Computed values

With HSE06, we obtain for Cr2TiS6 (space group C2/m, #12) a density of states within about 0.2 eV of the Fermi level of 0.307 states/eV per atom, a spin polarisation near the Fermi level of 37.10 % and a largest spin moment on one atom of 2.812 μB.
Calculations on SrCa3Cu4 (space group P3m1) (+2% uniaxial strain along [1-100], other dimensions held) with HSE06 yield a density of states within about 0.2 eV of the Fermi level of 0.436 states/eV per atom.
With r2SCAN+SOC, we obtain for Al4Pu (space group Imma, #74) (remark: not the ground state) a density of states within about 0.2 eV of the Fermi level of 0.784 states/eV per atom, a largest spin moment on one atom of 4.870 μB and a largest orbital moment on one atom, in size of 1.430 μB.
Calculations on Sn4CuCo3 (space group P3m1, #156) with rVV10 (remark: doubtful: it relaxed to a cell whose proportions differ from the given one's by over 8%) yield a density of states within about 0.2 eV of the Fermi level of 1.069 states/eV per atom, a spin polarisation near the Fermi level of -44.25 % and a largest spin moment on one atom of 1.609 μB.
Calculations on V2WC (space group Cmcm, #63) with PBEsol yield a density of states within about 0.2 eV of the Fermi level of 0.499 states/eV per atom.
Calculations on Co5Mo (space group Cmmm, #65) (lattice fixed to that of MoPd5) with r²SCAN yield a density of states within about 0.2 eV of the Fermi level of 0.985 states/eV per atom, a spin polarisation near the Fermi level of -22.01 % and a largest spin moment on one atom of 2.116 μB.
With PBEsol, we obtain for the (100) surface of SrScPt2Zn (space group I-4m2) (10.4 Å film) a density of states within about 0.2 eV of the Fermi level of 0.445 states/eV per atom.
Calculations on Pt3Sr4P (space group Pmm2, #25) with r²SCAN yield a density of states within about 0.2 eV of the Fermi level of 0.260 states/eV per atom, a shear modulus (Hill average) of 26.05 GPa, a Young's modulus (Hill average) of 66.76 GPa, a Poisson's ratio (Hill average) of 0.281, a longitudinal speed of sound in a polycrystal of 3.383 km/s and a transverse speed of sound in a polycrystal of 1.866 km/s.
Calculations on a film, in (100) orientation, of NbTi2C (roughly 10 angstroms thick, using the ordered phase's crystallographic axes, outermost titanium atoms replaced by hafnium) with r²SCAN yield a density of states within about 0.2 eV of the Fermi level of 0.880 states/eV per atom.
With HISS, we obtain for AgSr5 (space group P4/mmm, #123) ((100) in-plane biaxial strain of +2%) a density of states within about 0.2 eV of the Fermi level of 1.005 states/eV per atom and a mean in-plane stress, positive in tension of 0.595 GPa.
Calculations on BiTi2YO6 (space group I4mm, #107) with PBEsol yield a density of states within about 0.2 eV of the Fermi level of 0.311 states/eV per atom, a spin polarisation near the Fermi level of 59.49 % and a largest spin moment on one atom of 0.735 μB.
With HSE03, we obtain for MoTiHf2N4 (space group P2/m, #10) a density of states within about 0.2 eV of the Fermi level of 0.219 states/eV per atom.
Calculations on MoZn2Al (space group P4/mmm) with HSE06 yield a density of states within about 0.2 eV of the Fermi level of 0.408 states/eV per atom and a mean Fermi velocity of 4.939 10⁵ m/s.
With PBEsol, we obtain for AlLa7 (space group Fm-3m, #225) a density of states within about 0.2 eV of the Fermi level of 1.224 states/eV per atom.
Calculations on WPbS2Se2 (space group C2/m, #12) with r²SCAN yield a density of states within about 0.2 eV of the Fermi level of 0.383 states/eV per atom.
With HSE06, we obtain for LuO3 (space group Cmcm, #63) ((001) in-plane biaxial strain of +1%) a density of states within about 0.2 eV of the Fermi level of 0.310 states/eV per atom, an energy relative to the unstrained cell of 1.227 meV/atom and a mean in-plane stress, positive in tension of 1.702 GPa.
With PBEsol, we obtain for Ni4V3 (space group I4/mmm, #139) (lattice fixed to that of Ta3Ni4) a density of states within about 0.2 eV of the Fermi level of 1.053 states/eV per atom.
With LDA, we obtain for Co4GeSi (space group P4/mmm) (on the lattice of Pt4GeSi) a density of states within about 0.2 eV of the Fermi level of 1.893 states/eV per atom, a spin polarisation near the Fermi level of -70.72 % and a largest spin moment on one atom of 0.793 μB.
With HISS, we obtain for RhZr2Mg (space group P4mm, #99) (external pressure of 6 GPa) a density of states within about 0.2 eV of the Fermi level of 0.360 states/eV per atom and a mean Fermi velocity of 5.032 10⁵ m/s.
Calculations on PtPd2V3 (space group P4/mmm, #123) (+1.6% uniaxial deformation along [110]) with r²SCAN yield a density of states within about 0.2 eV of the Fermi level of 0.808 states/eV per atom, an energy relative to the unstrained cell of 1.870 meV/atom and a uniaxial stress, positive in tension of 2.681 GPa.
Calculations on Ni7Ta (space group P-6m2, #187) with HSE06 (remark: doubtful: the average over energy may be far from the value at the Fermi level itself, and can even change the other way) yield a density of states within about 0.2 eV of the Fermi level of 0.435 states/eV per atom.
With WC, we obtain for AuMgBa2 (space group P3m1, #156) a density of states within about 0.2 eV of the Fermi level of 0.961 states/eV per atom.
Calculations on Sc2Cu3In2 (space group R-3m) with LDA yield a density of states within about 0.2 eV of the Fermi level of 0.635 states/eV per atom.
With PBEsol, we obtain for a (0001) film of Ni2Sn3 (about 11 Å thick, with Co for the outermost Ni) a density of states within about 0.2 eV of the Fermi level of 0.856 states/eV per atom and a spin polarisation near the Fermi level of -28.97 %.
Calculations on Ta5Mn4Ni (space group P4/mmm) (at 16 GPa) with LDA yield a density of states within about 0.2 eV of the Fermi level of 0.559 states/eV per atom.
Calculations on HfPd2In (space group P4/mmm) (+1.6% biaxial strain in the (001) plane, other dimensions held) with PBEsol yield a density of states within about 0.2 eV of the Fermi level of 0.525 states/eV per atom, a mean Fermi velocity of 3.924 10⁵ m/s, an energy relative to the unstrained cell of 8.694 meV/atom and a mean in-plane stress, positive in tension of 4.615 GPa.
Calculations on a two-dimensional (2D) nanosheet of Ni3GeTe2 with r2SCAN+rVV10 yield a density of states within about 0.2 eV of the Fermi level of 0.540 states/eV per atom.
With HSE06, we obtain for Pt2Al3 (space group P-3m1) (+2% uniaxial strain along [11-20], other dimensions held) a density of states within about 0.2 eV of the Fermi level of 0.153 states/eV per atom.
Calculations on Ga2Ag2Y (space group I4/mmm, #139) (lattice fixed to that of YAg2Si2) with r²SCAN yield a density of states within about 0.2 eV of the Fermi level of 0.507 states/eV per atom, a shear modulus (Hill average) of 30.96 GPa, a Young's modulus (Hill average) of 85.60 GPa, an elastic constant C11 of 135.2 GPa, an elastic constant C12 of 111.8 GPa and an elastic constant C13 of 110.4 GPa.
With r2SCAN+rVV10, we obtain for alpha′-Ag3In (space group Pm-3m) a density of states within about 0.2 eV of the Fermi level of 0.283 states/eV per atom and a mean Fermi velocity of 12.84 10⁵ m/s.
With r2SCAN-L, we obtain for AlLa3O (space group Pm-3m, #221) a density of states within about 0.2 eV of the Fermi level of 0.596 states/eV per atom.
Calculations on Zn3Fe2 (space group P-3m1, #164) with optB88-vdW yield a density of states within about 0.2 eV of the Fermi level of 0.744 states/eV per atom, a spin polarisation near the Fermi level of -41.98 % and a largest spin moment on one atom of 2.086 μB.